Simulation summary

| formula | symmetry | system | functional | remark | result | lab value |
|---|---|---|---|---|---|---|
| MnCoCuNi | Pmmm | - | GGA-PBEsol | - | volumetric mass density 8.967 g/cc; mean nearest-neighbour distance 2.451 Å; mean interatomic distance between cobalt and its 12 nearest neighbouring atoms 2.493 Å; mean interatomic distance between copper and its 12 nearest neighbouring atoms 2.493 Å | - |
| WMo3Se8 | P-6m2 | at 600 K | r2SCAN+rVV10 | - | median heat-carrier speed in the least thermally conductive direction 1.4 km/s; median relaxation time of heat-carrying phonons along the lowest-κ direction 74 ps | - |
| Ba₂Pt₄AgSb₃ | P4̄m2 | - | r²SCAN | - | mean interband ε″ (800–2500 nm) 19 | - |
| In₀.₄₅Sn₀.₄W₀.₁₅O₁.₉₂₅ glass | - | - | r²SCAN | a learned potential made the glass | static dielectric constant ε0 15.520 | - |
| cubic tricobalt tetraoxide | - | - | r2SCAN+U+rVV10 | - | volumetric mass density 6.10 g/cc | density = 6.17 g/cm³ (spinel, X-ray density) |
| Li₄UO₅ | I4/m | H in an interstitial position (Hᵢ) | r2SCAN with HSE06 band edges | - | emission FWHM at 300 K for hole capture in charge state 0 0.65 eV | - |
| K₆MgBr₈ | Fm3̄m | at a temperature of 300 K | r2SCAN+rVV10 | - | median mean free path of heat-carrying phonons 7.4 nm; κ-weighted median phonon speed 1.5 km/s; median lifetime of heat-carrying phonons 4.8 ps | - |
| Co₄Ga₃Ge | P4/mmm | +1% axial strain along [110] at fixed cross-section | r²SCAN | - | min. optical phonon freq. at Γ (imag. as negative) 62.38 1/cm | - |